Calculated properties

formula  space group  method  remark  result
BaLaZn2Si2  P-3m1  HSE03  -  unit cell volume 148.9 Å³; number of atoms in the cell 6; volume per atom 24.81 Å³
CsRb₂InCl₆  R3, No. 146  r2SCAN  -  unit cell volume (hexagonal axes, Z = 3) 1091 Å³; volume per atom 36.38 Å³
Ca₂MgIr₂  Immm, No. 71  r2SCAN  -  unit cell volume 214.4 Å³; number of atoms in the cell 10; volume per atom 21.44 Å³
WP  P-6m2, No. 187  AM05  -  unit cell volume 28.39 Å³; number of formula units Z 1; volume per atom 14.20 Å³
Mg2ZnO3  P-6m2  PET-OMAD-S (machine-learned potential)  -  unit cell volume 134.0 Å³; number of atoms in the cell 12
Ti₄Al₃  P6/mmm, No. 191  r2SCAN  -  unit cell volume 113.1 Å³; number of formula units Z 1; volume per atom 16.16 Å³
VRuF₆  R-3, No. 148  HSE06  -  unit cell volume (hexagonal axes, Z = 3) 310.5 Å³
Pd₆GeSi₂  P-62m, No. 189  MACE-MPA-0 (machine-learned potential)  -  unit cell volume 133.5 Å³; number of formula units Z 1; volume per atom 14.83 Å³
Cs₂AgNbSe₄  Fddd, No. 70  HSE06  -  unit cell volume (64 atoms) 2369 Å³; volume per atom 37.02 Å³
TaCr2BC  Pmc21  MACE-MPA-0 (machine-learned potential)  -  unit cell volume (Z = 2) 99.51 Å³
cubic SrF₂  Fm-3m, No. 225  r2SCAN  -  unit cell volume 193.8 Å³; number of formula units Z 4; volume per atom 16.15 Å³
Zr₂VSi  P4/nmm, No. 129  r2SCAN  -  unit cell volume (Z = 2) 147.0 Å³
SrMo₂O₄  I4₁/amd, No. 141  r²SCAN+U  -  unit cell volume (Z = 4) 404.9 Å³; volume per atom 14.46 Å³
Pt₅Pd  P4/mmm, No. 123  r2SCAN  -  unit cell volume (Z = 1) 91.23 Å³
WTa₃O₈  Cmmm, No. 65  PBE  -  unit cell volume (Z = 2) 284.3 Å³; volume per atom 11.85 Å³
MnP-type PdGe  Pnma, No. 62  PBE  -  unit cell volume 132.7 Å³; number of formula units Z 4; volume per atom 16.59 Å³
beta-SrCN2  R-3m  HSE06  -  unit cell volume (hexagonal axes) 207.0 Å³; number of atoms in the cell 12; volume per atom 17.25 Å³
Li₂CdCl₄  P2₁/m, No. 11  r²SCAN+rVV10  -  unit cell volume (Z = 2) 303.2 Å³
La₂FeSiO₆  P4/mmm, No. 123  MACE-MPA-0 (machine-learned potential)  -  unit cell volume (Z = 1) 115.7 Å³
SnBi₂  P-3m1, No. 164  r2SCAN  -  unit cell volume 684.0 Å³; number of formula units Z 6
CuTiS₂  P-3m1, No. 164  r2SCAN  -  unit cell volume (4 atoms) 60.81 Å³
Hf₂₀Ag₃Sn₁₂Ge  P-31m, No. 162  r2SCAN  -  unit cell volume 751.3 Å³; number of atoms in the cell 36; volume per atom 20.87 Å³
Mg8TiSn7As16  I-4  HSEsol  -  unit cell volume 1711 Å³; number of atoms in the cell 64
LiO  P4₂/mmc, No. 131  PBEsol  -  unit cell volume 41.67 Å³; number of atoms in the cell 4; volume per atom 10.42 Å³
LiCdIn₃Bi₄  P-43m, No. 215  r²SCAN+rVV10  -  unit cell volume (Z = 1) 306.4 Å³
Rb₂MnC₂O₆  Fdd2, No. 43  PBE+U  -  unit cell volume (88 atoms) 1556 Å³
ZrSbSe  Immm, No. 71  r2SCAN  -  unit cell volume (Z = 4) 283.1 Å³
Ba₃In₂O₅Se  P4/mmm, No. 123  HSE12s  -  unit cell volume 205.7 Å³; number of atoms in the cell 11
MgV2Ir3Sb3  Cc  r2SCAN  -  unit cell volume (36 atoms) 680.0 Å³
MgZrZn₂  Fm-3m, No. 225  MACE-MPA-0 (machine-learned potential)  -  unit cell volume (16 atoms) 279.4 Å³
V₂MnIr₂Ru  I4mm, No. 107  HSE06  doubtful  unit cell volume (Z = 4) 336.7 Å³
Ge₆SiC  P3m1, No. 156  GFN1-xTB (tight binding)  -  unit cell volume 170.0 Å³; number of formula units Z 1; volume per atom 21.25 Å³